First-principles data

r2SCAN predicts that ZnSiAs2 (space group R3m) has a mean vibrational wavenumber of the Zn sublattice of 160 cm⁻¹, a mean vibrational wavenumber of the Si sublattice of 304 cm⁻¹ and a mean vibrational wavenumber of the As sublattice of 174 cm⁻¹.

r2SCAN gives Gd6OsO12 (space group No. 148) a first moment of the normalized phonon density of states of 307 cm⁻¹, an equivalent Debye temperature for the first phonon frequency moment of 588 K, a largest phonon DOS gap of 17 cm⁻¹, a zero-point vibrational energy (ZPVE) of 57.0 meV/atom and a cv at 298 K of 0.290 J/g·K.

r2SCAN gives filled skutterudite ThOs4As12 a mean vibrational wavenumber of the Th sublattice of 57 cm⁻¹, a mean vibrational wavenumber of the Os sublattice of 161 cm⁻¹ and a mean vibrational wavenumber of the As sublattice of 205 cm⁻¹.